Ba2AuZn3Al4 (P-4m2) by r2SCAN => λ_dip (reflectance) 450 nm, reflectivity at the bottom of the spectral dip 52 %
Ga2S3 (P6_122) by HSE06 => computed Eg 3.04 eV; vs measured: Ga2S3 (α): optical gap 3.42 eV (77 K)
VCrMnSi (F-43m) by r2SCAN => shear elastic modulus 120 GPa, Young's modulus 304 GPa, ν 0.26, density 6.57 g/cc, bulk modulus 215 GPa, universal elastic anisotropy index 0.50
Y4Cu2ZnGa (R-3m) by r2SCAN+rVV10 => density of electronic states g(E) within roughly 0.2 eV on either side of the Fermi level 0.666 states/eV per atom
Sr21In8Pb7 (Fm-3m) by r2SCAN => magnetisation μ0M 0.009 T, P(EF) -29 %
SrTe2F11 (Ibam) by r2SCAN (remark: has imaginary modes) => most negative phonon frequency -289 cm^-1, high-frequency edge of the phonon DOS 659 cm^-1
crystalline Mo3Os on an a-HfO2 substrate, with 4.5 O/nm² at the interface by r2SCAN (remark: a learned potential made the glass; this method failed its lab check) => metal gate effective work function 4.449 eV
WCo7 (P-6m2), for T = 600 K by r2SCAN => third- to second-order force ratio F3/F2 in percent at classical thermal displacements 22, 100 × τ_4ph⁻¹/τ_total⁻¹ for heat-carrying modes 15, off-diagonal contribution to lattice thermal conductivity in percent 9
CuSeO4·H2O (P-1) by HSE06 => largest magnitude of the magnetisation integrated over one Cu-centred atomic sphere 0.79 Bohr magnetons
amorphous MgAl2O4, interstitial O, mean over sites by r2SCAN (remark: the same calculation in HSE06 failed its lab check; a learned potential made the glass) => E(0/-1) - E_VBM 0.67 eV, E(-1/-2) - E_VBM 1.09 eV, E(0/-2) - E_VBM 0.88 eV
Cu2CdGeSe3S (Cm), point defect Al_Ge, at the chemical potential limit most favorable to the defect by r2SCAN with HSE06 band edges => E_f(q = 0, EF = E_VBM) 1.15 eV, E_f(q = -1, EF = E_VBM) 1.20 eV
alpha-V2C by r2SCAN => high-frequency edge of the phonon DOS 742 cm^-1, mean phonon frequency 395 cm^-1, Debye temperature from the mean phonon frequency 757 K, widest phononic band gap 213 cm^-1, zero-point energy (ZPE) 73.4 meV atom⁻¹, gravimetric heat capacity at constant volume (298 K) 0.481 J/(g K); vs measured: V2C (phase not stated): Debye temperature 490 K (calorimetric, low-temperature specific heat)
La4Bi2AsS (Imma) by r2SCAN+rVV10 => average Bader volume of La 24.1 Å3, average Bader volume of Bi 44.4 Å3, average Bader volume of As 36.3 Å3, average Bader volume of S 31.7 Å3
YRu2Cu3 (P6/mmm) by HSE06 => density of electronic states g(E) within roughly 0.2 eV on either side of the Fermi level 0.678 states/eV per atom, VRH shear modulus G 47.65 GPa, Young's modulus (Voigt–Reuss–Hill average) 129.2 GPa, single-crystal elastic constant C11 199.7 GPa, single-crystal elastic constant C12 147.3 GPa, single-crystal elastic constant C13 93.79 GPa
V2Ni9Sn (P4/mmm) by r2SCAN => V 3d PDOS per atom integrated over occupied states 3.9, barycentre of the filled part of the V 3d band referenced to the Fermi energy -2.94 eV, Ni 3d PDOS per atom integrated over occupied states 8.9, barycentre of the filled part of the Ni 3d band referenced to the Fermi energy -2.42 eV, Sn 5s PDOS per atom integrated over occupied states 1.4, barycentre of the filled part of the Sn 5s band referenced to the Fermi energy -8.94 eV
YMgCuP2 (P3m1) by r2SCAN shifted to the HSE06 gap => computed energy difference ΔE (absorption onset minus band gap) 1.37 eV, direct absorption edge (α = 10 μm⁻¹) 2.20 eV, optical absorption coefficient for vertical transitions at a wavelength of 589 nm 0.40 per μm, photovoltaic efficiency limit of a 0.5 μm film from direct optical transitions 5.1 %
post-aragonite BaCO3, (100) surface plane by r2SCAN => surface ionisation energy 4.66 eV
pyrite-type SnN2 by r2SCAN => EFG Vzz (Sn) 0.54 ×10²¹ V/m², asymmetry parameter η of the Sn EFG tensor 0.00, EFG Vzz (N) 8.81 ×10²¹ V/m², asymmetry parameter η of the N EFG tensor 0.00, magnitude of CQ(N) 4.35 MHz, highest zero-field quadrupole resonance frequency of the N nuclei 3.26 MHz
Y3FeSe (P2_1/m) by r2SCAN => computed Eg 0.00 eV
Cs2TiF6 (Fm-3m), p-type transport by HSE06 + spin-orbit coupling (remark: The holes are so heavy that they may hop rather than move in bands, which the calculation assumes) => thermopower at 300 K for a doping level of 1e+18 cm⁻³ 868 μV K⁻¹, thermopower at 300 K for a doping level of 1e+19 cm⁻³ 670 μV K⁻¹, thermopower at 300 K for a doping level of 1e+20 cm⁻³ 471 μV K⁻¹, thermopower at 300 K for a doping level of 1e+21 cm⁻³ 272 μV K⁻¹
KNaIrF6 (P312) by r2SCAN shifted to the HSE06 gap => refractive index in the long-wavelength limit 1.48, ion-clamped dielectric constant 2.18, index of refraction n for 589 nm light 1.51, birefringence Δn at long wavelengths 0.023, birefringence at a wavelength of 589 nm 0.047, direct absorption edge (α = 1 μm⁻¹) 2.25 eV
CaLa3Zn2 (Pmc2_1) by r2SCAN => g(EF) 0.77 per eV per atom
hexagonal Fe3Sn, (0001) surface plane, terminated by Fe3Sn over Fe3Sn by r2SCAN => direction-averaged surface stress (tensile positive) 3.1 N/m
Zr2NiGeSi (C2/m) by r2SCAN (remark: metallic, and in good metals electrons carry most of the heat) => Pugh's ratio B/G 2.08, longitudinal sound velocity 6.10 km/s, shear-wave speed cs 3.30 km/s, average elastic wave velocity vm 3.68 km/s, characteristic Debye temperature Θ 432 K, amorphous limit of the lattice thermal conductivity 1.1 W m⁻¹ K⁻¹